DFT results

GGA-PBEsol gives Cs$_{2}$RbIrCl$_{6}$ (space group Fm$\bar{3}$m) (remark: without LO-TO splitting) a highest phonon wavenumber at q = 0 (without LO–TO splitting) of 349 1/cm.

HSE gives delta′-NbN (space group P63/mmc) (-0.5% biaxial strain in the (11-20) plane) (remark: without LO-TO splitting) a highest phonon wavenumber at q = 0 (without LO–TO splitting) of 702 1/cm.

r²SCAN gives Y$_{2}$GeO$_{5}$ (yttrium oxyorthogermanate) (space group Pnma) (remark: without LO-TO splitting) a highest phonon wavenumber at q = 0 (without LO–TO splitting) of 826 1/cm.

r²SCAN predicts that SmNiGa2 (space group Cmmm) (remark: without LO-TO splitting) has a highest phonon wavenumber at q = 0 (without LO–TO splitting) of 275 1/cm.

PET-MAD-S 1.6 (machine-learned potential) predicts that Cu$_{2}$GeSTeSe (space group P2$_{1}$) (remark: without LO-TO splitting) has a highest phonon wavenumber at q = 0 (without LO–TO splitting) of 301 1/cm.

GGA-PBEsol gives tetragonal NbSbP₂O₁₀ (space group P4mm) (+1.6% biaxial strain parallel to (001)) (remark: without LO-TO splitting) a highest phonon wavenumber at q = 0 (without LO–TO splitting) of 1103 1/cm.

PET-OMat-S (machine-learned potential) gives MnP-type palladium monosilicide (space group Pnma) (remark: without LO-TO splitting) a highest phonon wavenumber at q = 0 (without LO–TO splitting) of 359 1/cm.

r²SCAN predicts that beta-MgPd$_{3}$ (remark: without LO-TO splitting) has a highest phonon wavenumber at q = 0 (without LO–TO splitting) of 252 1/cm.

Stillinger-Weber (force field) predicts that Cd4Se2STe (space group Pm) (remark: without LO-TO splitting) has a highest phonon wavenumber at q = 0 (without LO–TO splitting) of 343 1/cm.

GAM gives Sc$_{2}$Se$_{3}$ (scandium(III) selenide) (space group C2/m) (remark: without LO-TO splitting) a highest phonon wavenumber at q = 0 (without LO–TO splitting) of 269 1/cm.

r²SCAN gives SrRuO3 (space group I4/mcm) (remark: without LO-TO splitting) a highest phonon wavenumber at q = 0 (without LO–TO splitting) of 644 1/cm.

r²SCAN gives NaHgSbO$_{4}$ (space group I$\bar{4}$) (remark: without LO-TO splitting) a highest phonon wavenumber at q = 0 (without LO–TO splitting) of 719 1/cm.

GGA-PBEsol predicts that Y$_{2}$ZnIn (space group P4/mmm) (+2.4% [001] uniaxial strain, lateral dimensions fixed) (remark: without LO-TO splitting) has a highest phonon wavenumber at q = 0 (without LO–TO splitting) of 145 1/cm.

r²SCAN+rVV10 gives Sr$_{2}$InSbSe$_{5}$ (space group Cmc2$_{1}$) (remark: has imaginary modes; without LO-TO splitting) a highest phonon wavenumber at q = 0 (without LO–TO splitting) of 248 1/cm.

PET-MAD-S 1.6+D3(BJ) (machine-learned potential) gives In$_{4}$AlGaP$_{2}$As$_{4}$ (space group Cm) ((001)-plane biaxial strain: -1.5%) (remark: without LO-TO splitting) a highest phonon wavenumber at q = 0 (without LO–TO splitting) of 372 1/cm.

r²SCAN gives La$_{2}$ScSbO$_{7}$ (space group Imma) (remark: without LO-TO splitting) a highest phonon wavenumber at q = 0 (without LO–TO splitting) of 732 1/cm.